crystal; symmetry; case; method; remark; result
Ca2IrAu3Ga4; P-4m2, #115; -; r²SCAN; -; maximum ρλ over the transport axes 36.1 ×10⁻¹⁶ Ω m²
ScAg4Al; F-43m, #216; lattice fixed to that of ScCu4Al; SevenNet-0 (machine-learned potential); without LO-TO splitting; highest phonon wavenumber at q = 0 (without LO–TO splitting) 536 1/cm